Computed values

Crystal, Symmetry, Case, Theory, Result
BaGeF6, R-3m, "(10-10) surface, ending in F (out of 3 F) over 2 F (out of 3 F) and BaGe, from the bulk band edges", r2SCAN, E_vac − E_CBM 2.5 eV
Mg₂In₂Se₅, "P3̄m1, No. 164", compare: mixture, RPBE against the same mixture relaxed again, ΔE_RPBE vs. competing-phase mixture 22 meV per atom
Ni5In3Ge2, Cmcm, -, r2SCAN, number of electrons in occupied 4s states per Ge atom 1.5; band center ε_4s − EF of occupied Ge states -9.23 eV; number of electrons in occupied 4p states per Ge atom 3.0; band center ε_4p − EF of occupied Ge states -4.04 eV
BaZnF₄, "Cmc2₁, No. 36", -, r2SCAN, crystal density 5.21 g/cm3; crystal binding energy relative to isolated atoms 4.58 eV atom⁻¹